DFT results

tetragonal Pt₂BaSb₂ [P4/nmm, tetragonal] by r²SCAN → reflectivity at 450 nm 37 %, reflectivity at 550 nm 46 %, reflectivity at 633 nm 53 %, reflectivity at 650 nm 53 %
tetragonal RuCoScSi₂ [I4̄m2, tetragonal] by r²SCAN → reflectivity at 450 nm 42 %, reflectivity at 550 nm 44 %, reflectivity at 633 nm 52 %, reflectivity at 650 nm 53 %
cubic ordered Hf₀.₅Ti₀.₅Nb [F4̄3m, cubic] by r²SCAN → reflectivity at 450 nm 47 %, reflectivity at 550 nm 44 %, reflectivity at 633 nm 54 %, reflectivity at 650 nm 56 %
orthorhombic Al₁₀Os₂Lu [Cmcm, orthorhombic] by r²SCAN → reflectivity at 450 nm 57 %, reflectivity at 550 nm 57 %, reflectivity at 633 nm 55 %, reflectivity at 650 nm 54 %
cubic PtMg₃Ba [Pm3̄m, cubic] by r²SCAN → reflectivity at 450 nm 52 %, reflectivity at 550 nm 47 %, reflectivity at 633 nm 43 %, reflectivity at 650 nm 42 %
tetragonal Ga₂In₂Ag [P4/mbm, tetragonal] by r²SCAN → reflectivity at 450 nm 84 %, reflectivity at 550 nm 84 %, reflectivity at 633 nm 84 %, reflectivity at 650 nm 84 %
TiFePdGa [F-43m] by r²SCAN → reflectivity at 450 nm 53 %, reflectivity at 550 nm 52 %, reflectivity at 633 nm 49 %, reflectivity at 650 nm 49 %
rhombohedral Ga₄Pt₂PdSr [R3̄m, rhombohedral] by r²SCAN → reflectivity at 450 nm 40 %, reflectivity at 550 nm 62 %, reflectivity at 633 nm 64 %, reflectivity at 650 nm 65 %
ZrRuAu2 [P4/mmm] by r²SCAN → reflectivity at 450 nm 69 %, reflectivity at 550 nm 66 %, reflectivity at 633 nm 65 %, reflectivity at 650 nm 64 %
rhombohedral Ni₂YCa [R3m, rhombohedral] by r2SCAN+rVV10 → reflectivity at 450 nm 48 %, reflectivity at 550 nm 46 %, reflectivity at 633 nm 51 %, reflectivity at 650 nm 52 %
BaZnSn2 [Cmcm] by r²SCAN → reflectivity at 450 nm 48 %, reflectivity at 550 nm 49 %, reflectivity at 633 nm 49 %, reflectivity at 650 nm 50 %
orthorhombic Sn₂GaPd₈ [Immm, orthorhombic] by r²SCAN → reflectivity at 450 nm 57 %, reflectivity at 550 nm 61 %, reflectivity at 633 nm 62 %, reflectivity at 650 nm 63 %
orthorhombic Al₅Ru₆Nb [Cmmm, orthorhombic] by r²SCAN → reflectivity at 450 nm 46 %, reflectivity at 550 nm 39 %, reflectivity at 633 nm 34 %, reflectivity at 650 nm 34 %
orthorhombic RuScB₂ [Pnma, orthorhombic] by r²SCAN → reflectivity at 450 nm 46 %, reflectivity at 550 nm 51 %, reflectivity at 633 nm 52 %, reflectivity at 650 nm 53 %
Y2Pd6Sn [P-3m1] by r²SCAN → reflectivity at 450 nm 51 %, reflectivity at 550 nm 57 %, reflectivity at 633 nm 55 %, reflectivity at 650 nm 56 %
Sr2Pt3ZnAs4 [P-4m2] by r²SCAN → reflectivity at 450 nm 37 %, reflectivity at 550 nm 37 %, reflectivity at 633 nm 48 %, reflectivity at 650 nm 50 %
monoclinic Pt₂Sr₂Ge [C2/c, monoclinic] by r²SCAN → reflectivity at 450 nm 46 %, reflectivity at 550 nm 51 %, reflectivity at 633 nm 54 %, reflectivity at 650 nm 54 %
hexagonal GaNb₂B [P6₃/mmc, hexagonal] by r²SCAN → reflectivity at 450 nm 47 %, reflectivity at 550 nm 45 %, reflectivity at 633 nm 47 %, reflectivity at 650 nm 47 %
FeCo8 [I4/mmm] by r²SCAN → reflectivity at 450 nm 55 %, reflectivity at 550 nm 63 %, reflectivity at 633 nm 65 %, reflectivity at 650 nm 65 %
monoclinic Ag₅Cu₂La₄ [P2/m, monoclinic] by r²SCAN → reflectivity at 450 nm 47 %, reflectivity at 550 nm 53 %, reflectivity at 633 nm 58 %, reflectivity at 650 nm 59 %
orthorhombic Rh₂Mg₅Ca [Immm, orthorhombic] by r²SCAN → reflectivity at 450 nm 53 %, reflectivity at 550 nm 63 %, reflectivity at 633 nm 68 %, reflectivity at 650 nm 68 %
CaAuZnGe2 [I-4m2] by r²SCAN → reflectivity at 450 nm 52 %, reflectivity at 550 nm 46 %, reflectivity at 633 nm 44 %, reflectivity at 650 nm 44 %
tetragonal CuAg₂Sb [P4/mmm, tetragonal] by r²SCAN → reflectivity at 450 nm 59 %, reflectivity at 550 nm 54 %, reflectivity at 633 nm 50 %, reflectivity at 650 nm 49 %
tetragonal Ag₄LaCaSi₄ [P4/mmm, tetragonal] by r²SCAN → reflectivity at 450 nm 45 %, reflectivity at 550 nm 43 %, reflectivity at 633 nm 47 %, reflectivity at 650 nm 47 %